Compound & Space group & Case & Method & Result \\
\hline
SrVOSe2 & C2/m & (100) surface, ending in half a plane of Se over O and, on the other side, ending in half a plane of Se over Se and 2 V & DFT-r2SCAN & mean surface energy 0.97 J/m²; mean tensile surface stress averaged over directions 0.4 N/m \\
δ-GeS$_{2}$ & - & S antisite on the Ge site & DFT-HSE06 & transition level above valence band (+2/+1) 0.58 eV; transition level below conduction band (+2/+1) 2.78 eV; transition level above valence band (+1/0) 1.11 eV; transition level below conduction band (+1/0) 2.24 eV; transition level above valence band (0/-1) 2.03 eV; transition level below conduction band (0/-1) 1.33 eV \\
MgZn$_{2}$SSe$_{2}$ & Cm, #8 & - & DFT-HSE06 & shear modulus (Hill average) 25.43 GPa; Young's modulus (Hill average) 66.95 GPa; Poisson's ratio (Hill average) 0.317; longitudinal speed of sound in a polycrystal 4.779 km/s; transverse speed of sound in a polycrystal 2.476 km/s; elastic Debye temperature 290.1 K \\
Y$_{2}$HfNi$_{9}$ & R$\bar{3}$m, #166 & - & DFT-r2SCAN & volume 14 Å³/atom \\
TiVMoPt & F$\bar{4}$3m, #216 & - & DFT-r2SCAN & magnetisation 0.20 T; spin polarisation at Fermi level 77 % \\
Ag$_{4}$AuAl & Cmmm, #65 & - & DFT-r2SCAN & colour CIELAB (L*) 92; colour CIELAB (a*) 0.00; colour CIELAB (b*) 15; colour CIELAB (C*) 15 \\
Sr2Ir4Ga3Ge & P-4m2 & - & DFT-r2SCAN & mean Bader charge (Sr) 1.42 e; mean Bader charge (Ir) -1.16 e; mean Bader charge (Ga) 0.49 e; mean Bader charge (Ge) 0.34 e \\
MnRhZnGa & F$\bar{4}$3m, #216 & - & r²SCAN + SOC & orbital moments (spins along a, Mn) 0.013 μB; orbital moments (spins along a, Rh) 0.002 μB \\